Computed values

NaLi2MnH6 [R3] by r2SCAN → E_hull 44 meV atom⁻¹, E_coh 2.38 eV per atom, calculated density 1.80 g/cm³
SiO2 [I4/mcm] by r2SCAN → E_hull 23 meV atom⁻¹, E_coh 6.45 eV per atom, calculated density 1.82 g/cm³; vs observed: SiO2 (amorphous, fused silica): density 2.21 g/cm³ (298 K); SiO2 (phase not stated): cohesive energy 1864.9 kJ/mol (enthalpy of atomisation at 298 K)
Cs3Zn2CoF9 [R-3m] by r²SCAN+U → E_hull 8 meV atom⁻¹, calculated density 5.08 g/cm³
PbOsF7 [P-1] by r²SCAN+rVV10 → E_hull 0.0 meV atom⁻¹, E_coh 4.26 eV per atom, calculated density 7.35 g/cm³, energy of formation including the spin-orbit interaction -2.226 eV per atom
Ca2(Se2O5)(SeO3) [P-1] by r2SCAN → E_hull 0.0 meV atom⁻¹, E_coh 4.41 eV per atom, calculated density 3.78 g/cm³
SrMgSb2 [Pnma] by r²SCAN+rVV10 → E_hull 21 meV atom⁻¹, E_coh 3.21 eV per atom, calculated density 4.95 g/cm³, energy of formation including the spin-orbit interaction -0.868 eV per atom
Cs2GeI2Br2 [I4/mmm] by r²SCAN+rVV10 → E_hull 0.0 meV atom⁻¹, E_coh 2.97 eV per atom, calculated density 4.36 g/cm³, energy of formation including the spin-orbit interaction -1.324 eV per atom
bismuth oxyfluoride (BiOF) [R-3m] by r2SCAN → E_hull 32 meV atom⁻¹, E_coh 3.91 eV per atom, calculated density 8.72 g/cm³, energy of formation including the spin-orbit interaction -1.742 eV per atom; vs observed: BiOF (zavaritskite, P4/nmm): density 9.21 g/cm³ (from X-ray cell)
KBeVSe3 [Cmcm] by r2SCAN → E_hull 16 meV atom⁻¹, E_coh 3.92 eV per atom, calculated density 4.11 g/cm³
NaAlSi3O8 [P-1] by r2SCAN → E_hull 0.0 meV atom⁻¹, E_coh 6.20 eV per atom, calculated density 2.63 g/cm³; vs observed: density 2.63 g/cm³ (albite, specific gravity)
MnSn5Se6 [C2/m] by r²SCAN+rVV10 → E_hull 61 meV atom⁻¹, E_coh 3.58 eV per atom, calculated density 6.01 g/cm³, energy of formation including the spin-orbit interaction -0.483 eV per atom
C18H30F2O2P2 [P-1] by r²SCAN+rVV10 → E_hull 159 meV atom⁻¹, E_coh 4.40 eV per atom, calculated density 1.38 g/cm³
Bi4O7 [P-1] by r2SCAN → E_hull 0.0 meV atom⁻¹, E_coh 3.83 eV per atom, calculated density 9.15 g/cm³, energy of formation including the spin-orbit interaction -1.026 eV per atom
LiPaPN [P4/nmm] by r2SCAN → E_hull 0.0 meV atom⁻¹, E_coh 5.55 eV per atom, calculated density 7.47 g/cm³, energy of formation including the spin-orbit interaction -1.532 eV per atom
C16H15N3O [P21] by r²SCAN+rVV10 → E_hull 208 meV atom⁻¹, E_coh 5.06 eV per atom, calculated density 1.40 g/cm³
LiAgMgF4 [Imma] by r2SCAN → E_hull 82 meV atom⁻¹, E_coh 4.19 eV per atom, calculated density 4.08 g/cm³
Rb3InSb2 [Ibam] by r²SCAN+rVV10 → E_hull 0.0 meV atom⁻¹, E_coh 2.35 eV per atom, calculated density 4.01 g/cm³, energy of formation including the spin-orbit interaction -0.563 eV per atom
Pb5Ti5O14 [P1] by r2SCAN → E_hull 104 meV atom⁻¹, E_coh 5.65 eV per atom, calculated density 7.40 g/cm³, energy of formation including the spin-orbit interaction -2.373 eV per atom
RbBa2ReN4 [P21] by r2SCAN → E_hull 0.0 meV atom⁻¹, E_coh 4.82 eV per atom, calculated density 6.05 g/cm³, energy of formation including the spin-orbit interaction -0.872 eV per atom
BaBe2(BO3)2 [C2/c] by r2SCAN → E_hull 0.0 meV atom⁻¹, E_coh 6.51 eV per atom, calculated density 3.90 g/cm³
SrCrIrO6 [P312] by r2SCAN → E_hull 193 meV atom⁻¹, E_coh 5.10 eV per atom, calculated density 5.90 g/cm³, energy of formation including the spin-orbit interaction -1.835 eV per atom
K3TeCl [P21/m] by r²SCAN+rVV10 → E_hull 56 meV atom⁻¹, E_coh 2.90 eV per atom, calculated density 2.40 g/cm³, energy of formation including the spin-orbit interaction -1.579 eV per atom
C13H21ClO4 [P-1] by r²SCAN+rVV10 → E_hull 139 meV atom⁻¹, E_coh 4.49 eV per atom, calculated density 1.39 g/cm³
FrLiCu2Cl4 [I222] by r²SCAN+rVV10 → E_hull 56 meV atom⁻¹, calculated density 3.74 g/cm³, energy of formation including the spin-orbit interaction -1.382 eV per atom
Ce2H2BrCl3 [P3m1] by r²SCAN+rVV10 → E_hull 0.0 meV atom⁻¹, E_coh 4.34 eV per atom, calculated density 4.31 g/cm³
gallium(III) selenide (Ga2Se3) [P6122] by r²SCAN+rVV10 → E_hull 34 meV atom⁻¹, E_coh 3.49 eV per atom, calculated density 5.04 g/cm³; vs observed: Ga2Se3 (phase not stated): cohesive energy 3.37 eV per atom (heats of formation)
BaGe2F6 [C2/c] by r2SCAN → E_hull 60 meV atom⁻¹, E_coh 4.61 eV per atom, calculated density 4.12 g/cm³
Zn2GeF6 [P-31m] by r2SCAN → E_hull 108 meV atom⁻¹, E_coh 3.71 eV per atom, calculated density 4.58 g/cm³
C13H10F3NO2 [P-1] by r²SCAN+rVV10 → E_hull 259 meV atom⁻¹, E_coh 5.13 eV per atom, calculated density 1.72 g/cm³
Ca2CrTaO6 [P21/m] by r²SCAN+U → E_hull 27 meV atom⁻¹, calculated density 5.89 g/cm³, energy of formation including the spin-orbit interaction -3.176 eV per atom
K3RhO3 [P-1] by r2SCAN → E_hull 51 meV atom⁻¹, E_coh 3.59 eV per atom, calculated density 3.21 g/cm³
Cs2Nd2PaSe6 [C2/m] by r²SCAN+rVV10 (remark: 4f levels left out) → E_hull 7 meV atom⁻¹, calculated density 5.20 g/cm³, μ_net without 4f moments 1 μB per formula unit, energy of formation including the spin-orbit interaction -1.911 eV per atom